* Tl2GeBrCl3 (space group I4mm): r2SCAN+rVV10 distance to the next valence band 2.46 eV
* Ca2RhHfO6 (space group P21/c), 600 K: r²SCAN median free path (heat carriers) 21 nm, median speed (heat carriers) 3.3 km/s, median lifetime (heat carriers) 5.4 ps
* LiBiS2 (space group R-3m), -1.5% biaxial strain parallel to (0001): GGA-PBEsol lowest optical phonon at the zone centre (negative if imaginary) 105.4 cm⁻¹, mean electronic relative permittivity 10.10, long-wavelength refractive index (mean over directions) 3.177
* USi2 (space group I41/amd): HSEsol calculated band gap 0.00 eV
* ScMgRuSb (space group F-43m): r²SCAN density 6.57 g/cm³, cohesive energy 3.90 eV/atom, states at Fermi level 0.635 per eV per atom
* tetragonal NaBH4 (space group P42/nmc): r²SCAN largest Pockels coefficient 0.00 pm/V, largest n3r 0.00 pm/V, largest n3r over the permittivity along the field 0.00 pm/V
* Ba2Cu2Cd2S5 (space group C2/m), In_Cd: r2SCAN with HSE06 band edges unpaired electrons (charge +1) 0.00, unpaired electrons (charge 0) 1, unpaired electrons (charge -1) 0.00
* Cr5Al8 (space group R3m): r²SCAN shear modulus 63.0 GPa, Young's modulus 154 GPa, Poisson ratio 0.22, density 4.08 g/cm³, hydrostatic bulk modulus 91.8 GPa, universal anisotropy index 0.01 [observed: density 4.261 g/cm³ (X-ray)]
* Ni8SbAs2 (space group C2/m): r²SCAN colour CIELAB (L*) 78, colour CIELAB (a*) 0.00, colour CIELAB (b*) 8, colour CIELAB (C*) 8
* La6MgGe2S14 (space group P3), electrons in the conduction band: r2SCAN + spin-orbit coupling Seebeck coefficient at 900 K (doping 1e+18 per cm³) -709 μV/K, Seebeck coefficient at 900 K (doping 1e+19 per cm³) -510 μV/K, Seebeck coefficient at 900 K (doping 1e+20 per cm³) -314 μV/K, Seebeck coefficient at 900 K (doping 1e+21 per cm³) -126 μV/K
* monoclinic HfO2 (space group P21/c), Sc_Hf–La_Hf complex: HSE net spin moment (charge -2) 0 μB
* Nb3WAl2 (space group P4/mmm): MACE-MPA-0 (machine-learned potential) volume 16.8 Å³/atom